| crystal | space group | system | theory | result |
|---|---|---|---|---|
| B2 O6 Sr1 Zr1 | R$\bar{3}$, #148 | T = 600 K | r2SCAN | cubic forces at classical thermal displacements percent of harmonic 20; four phonon percent of heat carrying phonons scattering 18; tunnelling percent of conductivity 19 |
| Ag1 O14 P4 Ru2 | P$\bar{1}$, #2 | T = 600 K | r2SCAN | cubic forces at classical thermal displacements percent of harmonic 19; four phonon percent of heat carrying phonons scattering 31; tunnelling percent of conductivity 46 |
| B1 O20 P5 Sr6 | I$\bar{4}$c2, #120 | T = 300 K | r2SCAN | cubic forces at classical thermal displacements percent of harmonic 13; tunnelling percent of conductivity 70 |
| Os1 Sb1 Se1 | P2$_{1}$/c, #14 | T = 300 K | r2SCAN | cubic forces at classical thermal displacements percent of harmonic 12; four phonon percent of heat carrying phonons scattering 2; tunnelling percent of conductivity 0.00 |
| As1 Ba2 Mg1 Sb1 | Cmc2$_{1}$, #36 | T = 600 K | r2SCAN+rVV10 | cubic forces at classical thermal displacements percent of harmonic 26; four phonon percent of heat carrying phonons scattering 14; tunnelling percent of conductivity 16 |
| Ca1 F10 Sr4 | I4/m, #87 | T = 300 K | r2SCAN | cubic forces at classical thermal displacements percent of harmonic 21; four phonon percent of heat carrying phonons scattering 7; tunnelling percent of conductivity 11 |
| WMoTeSeS2 | P3m1 | at 300 K | r2SCAN+rVV10 | cubic forces at classical thermal displacements percent of harmonic 12; four phonon percent of heat carrying phonons scattering 3; tunnelling percent of conductivity 0.00 |
| S6 Sc3 Y1 | P2$_{1}$/m, #11 | T = 600 K | r2SCAN | cubic forces at classical thermal displacements percent of harmonic 23; four phonon percent of heat carrying phonons scattering 11; tunnelling percent of conductivity 27 |
| In1 O8 P2 V1 | C2/m, #12 | T = 300 K | r2SCAN+U | cubic forces at classical thermal displacements percent of harmonic 13; four phonon percent of heat carrying phonons scattering 5; tunnelling percent of conductivity 3 |
| defect chalcopyrite ZnGa$_{2}$Se$_{4}$ | I$\bar{4}$, #82 | T = 600 K | r2SCAN | cubic forces at classical thermal displacements percent of harmonic 25; four phonon percent of heat carrying phonons scattering 14; tunnelling percent of conductivity 3 |
| As4 Ga2 Si1 Zn1 | I$\bar{4}$2m, #121 | T = 600 K | r2SCAN | cubic forces at classical thermal displacements percent of harmonic 23; four phonon percent of heat carrying phonons scattering 17; tunnelling percent of conductivity 2 |
| Ca1 In2 P2 | R$\bar{3}$m, #166 | T = 600 K | r2SCAN+rVV10 | cubic forces at classical thermal displacements percent of harmonic 28; four phonon percent of heat carrying phonons scattering 11; tunnelling percent of conductivity 4 |
| Ba1 Pt2 S3 | P4$_{1}$2$_{1}$2, #92 | T = 600 K | r2SCAN | cubic forces at classical thermal displacements percent of harmonic 23; four phonon percent of heat carrying phonons scattering 18; tunnelling percent of conductivity 32 |
| In4 P4 S1 Zn1 | R3m, #160 | T = 300 K | r2SCAN+rVV10 | cubic forces at classical thermal displacements percent of harmonic 18; four phonon percent of heat carrying phonons scattering 17; tunnelling percent of conductivity 1 |
| Ga4 Mn1 S8 Zn1 | P$\bar{4}$, #81 | T = 300 K | r2SCAN | cubic forces at classical thermal displacements percent of harmonic 17; four phonon percent of heat carrying phonons scattering 8; tunnelling percent of conductivity 1 |
| BaSbBr | P21/m | at 300 K | r2SCAN+rVV10 | cubic forces at classical thermal displacements percent of harmonic 23; four phonon percent of heat carrying phonons scattering 15; tunnelling percent of conductivity 3 |